Computed values

tetragonal double perovskite Sr2CdWO6 (space group I4/m) was studied in HSE06, where its calculated band gap equals 4.64 eV.